CsBa2Nb3O10 (P4/mmm, No. 123) | r²SCAN | effective LO phonon energy ħω_LO: 63 meV
Sc2SiP (Cmcm) | r²SCAN | average Bader volume of Sc: 11.1 Å3 | average Bader volume of Si: 24.2 Å3 | average Bader volume of P: 27.9 Å3
Sr2SnS4 (Pnma, No. 62) | r2SCAN+rVV10 shifted to the HSE06 gap | refractive index n (λ → ∞): 2.06 | clamped-ion dielectric permittivity ε(∞): 4.24 | n at 589 nm: 2.14 | long-wavelength refractive-index anisotropy: 0.063 | birefringence Δn at 589 nm: 0.075 | Abbe's number: 17
La2Pt3AgSn4 (P-4m2, No. 115) | r²SCAN | Drude plasma energy ħΩ_p: 4.65 eV | rms Fermi velocity ⟨v_F²⟩^(1/2): 6.84 ×10⁵ m/s | interconnect figure of merit ρλ: 15.8 ×10⁻¹⁶ Ω m² | minimum plasma frequency: 3.91 eV | Drude plasma energy (maximum over directions): 4.98 eV | ρ0λ along the best axis: 13.9 ×10⁻¹⁶ Ω m²
Y2O2(CN2) (P-3m1, No. 164), (01-11) facet, top layer O, then N, from the bulk band edges | HSE | surface electron affinity χ: 1.21 eV
RuAsTe (P2_1/c, No. 14), selenium-for-tellurium substitution (Se_{Te}), in the growth regime where the defect forms most readily | r2SCAN with HSE06 band edges | formation energy in the 0 charge state with the Fermi level at the valence band maximum: 0.22 eV
Ti2NbMo5 (I4/mmm, No. 139) | r²SCAN | volume: 15.9 A^3/atom
Ca2NF (I4_1/amd, No. 141) | HSE | computed bandgap: 2.81 eV
P213 RuSi(110) on P31c Si3N4(10-10) | r2SCAN+rVV10 | work of separation W_sep: 2.45 J/m2 | d_min (film–substrate): 1.76 Å | interface dipole: 1.05 eV
RbK3Tl4Br8 (R-3m, No. 166) | r2SCAN+rVV10 | energy above the hull (EAH): 22 meV/atom | atomization energy per atom: 3.00 eV per atom | crystal density: 4.75 g/cm³ | heat of formation with spin-orbit effects included: -1.401 eV per atom
CdSn2I6 (C2/m, No. 12) | rVV10 | volume: 39.9 A^3/atom
PtAu3 (P-6m2, No. 187) | WC | computed bandgap: 0.00 eV
TlCuMg24Cd6S32 (P-43m, No. 215) | r2SCANh | net magnetic moment μ: 0.00 μB per atom
Sr7GeN6 (Pbcn, No. 60), germanium-on-nitrogen antisite (Ge_{N}), crystallographic site 8d, x/a = 0.04, y/b = 0.4, z/c = 0.36 | r2SCAN with HSE06 band edges (remark: further charges may be stable) | triple donor level (3+/2+) above Ev: 0.36 eV | triple donor level (3+/2+) below Ec: 1.79 eV | acceptor level (0/-) above Ev: 1.50 eV | acceptor level (0/-) below Ec: 0.65 eV
Ga5Al7 (C2/m, No. 12) | r²SCAN | Drude plasma energy ħΩ_p: 10.02 eV | rms Fermi velocity ⟨v_F²⟩^(1/2): 13.0 ×10⁵ m/s | interconnect figure of merit ρλ: 6.76 ×10⁻¹⁶ Ω m² | minimum plasma frequency: 9.74 eV | Drude plasma energy (maximum over directions): 10.41 eV | ρ0λ along the best axis: 6.43 ×10⁻¹⁶ Ω m²
BaTi2O5 (Pnma, No. 62), temperature: 600 K | r²SCAN | phonon thermal conductivity (κph): 2.4 W/m-K | lattice thermal conductivity κl in the absence of isotopic disorder: 2.4 W/m-K | κph with boundary scattering for 100 nm grains: 2.1 W/m-K | lattice thermal diffusivity: 0.85 mm²/s | heat capacity at constant volume (Cv): 2.78 MJ/(m³ K) | heat-capacity-weighted anharmonic linewidth (% of frequency): 5.4
BeCN2 (I-4m2, No. 119), magnesium-for-beryllium substitution (Mg_{Be}), at the chemical potentials of the host's decomposition phases | r2SCAN with HSE06 band edges | formation energy in the 0 charge state with the Fermi level at the valence band maximum: 0.67 eV
normal spinel Mg2SnO4, conduction electrons | HSE06 + SOC | thermoelectric power (TEP) at 300 K with doping of 1e+18 per cubic centimetre: -348 μV K⁻¹ | thermoelectric power (TEP) at 300 K with doping of 1e+19 per cubic centimetre: -164 μV K⁻¹ | thermoelectric power (TEP) at 300 K with doping of 1e+20 per cubic centimetre: -46 μV K⁻¹
LiAg3(001) slab (I4/mmm, No. 139) | r²SCAN | γ_surf: 0.93 J/m2
NiB32As32 (P-43m) | r2SCANh | volume: 13.5 A^3/atom
KNa2Hg3SbP (R3m, No. 160), same cell size and shape as KNa2Au3SbP | r²SCAN | lowest zone-center optical phonon frequency (negative if imaginary): -95.39 cm-1
Mg2CdSnSe4 (Pmmm, No. 47) | r²SCAN | density of states N(E) averaged over approximately EF ± 0.4 eV: 0.056 states/eV per atom | ΔE vs. Pmm2 order: 11.22 meV/atom
CsInBr2 (R-3m, No. 166) | GGA-PBEsol (remark: without LO-TO splitting) | highest optical phonon frequency at Γ: 89 cm-1
Sc2IrPd3Ge4 (P-4m2, No. 115) | r²SCAN | density of states at the Fermi level: 0.49 per eV per atom
MnFe2IrB2 (I41md) | r²SCAN | energy by which the lowest altermagnetic ordering is favored over its best non-AM competitor: -1.2 meV per magnetic atom
MgAg2Zn10 (Fmmm, No. 69) | r²SCAN | Drude plasma energy ħΩ_p: 6.25 eV | rms Fermi velocity ⟨v_F²⟩^(1/2): 9.54 ×10⁵ m/s | interconnect figure of merit ρλ: 13.2 ×10⁻¹⁶ Ω m² | minimum plasma frequency: 5.60 eV | Drude plasma energy (maximum over directions): 7.05 eV | ρ0λ along the best axis: 11.2 ×10⁻¹⁶ Ω m²
MgAgSb (F-43m, No. 216) | r2SCAN+rVV10 | elastic stiffness constant C11: 81.4 GPa | elastic stiffness constant C12: 62.3 GPa | elastic stiffness constant C44: 37.1 GPa
Y10Sn3As3 (P-62m) | r²SCAN | imaginary dielectric function ε2 (interband only) at 0.5 eV: 44 | imaginary dielectric function ε2 (interband only) at 0.75 eV: 25 | imaginary dielectric function ε2 (interband only) at 1 eV: 16 | imaginary dielectric function ε2 (interband only) at 1.25 eV: 10 | imaginary dielectric function ε2 (interband only) at 1.5 eV: 15 | imaginary dielectric function ε2 (interband only) at 2 eV: 15
amorphous Sb11Te89 | r2SCAN+rVV10 (remark: a learned potential made the glass) | volumetric mass density: 5.87 g/cm³
Pt(110) grown on CaWO4(101), lattice match 4 | r2SCAN+rVV10 | d_min (film–substrate): 2.11 Å | interface dipole: 1.62 eV
Cu(110) grown on SrGd2O4(001) | r2SCAN+rVV10 | d_min (film–substrate): 1.97 Å | interface dipole: 1.67 eV
K3PdCl5 (P4/mbm, No. 127) | HSE | computed minimum vertical gap between the valence and conduction bands: 3.24 eV | computed band-gap energy (incl. SOC): 3.14 eV